First-principles data

| Crystal | Symmetry | Functional | Result | experimental value |
|---|---|---|---|---|
| kaliochalcite (Cu2H3KO10S2) | - | HSE06 | calculated Eg^dir 4.20 eV | - |
| Al2O3 | R3m | HSE06 | calculated Eg^dir 6.04 eV; calculated band gap in the presence of spin-orbit coupling 6.04 eV | Al2O3 (hR10, R-3c): band gap 8.7 eV (ceramic, >99% purity); Al2O3 (α, R-3c): band gap 8.7 eV (single crystal) |
| RaCo2(PO4)2·H2O | C2 | r2SCAN+U | calculated Eg^dir 3.82 eV; calculated band gap in the presence of spin-orbit coupling 3.81 eV | - |
| K4SbBr | C2/c | r2SCAN+rVV10 | calculated Eg^dir 0.58 eV; calculated band gap in the presence of spin-orbit coupling 0.41 eV | - |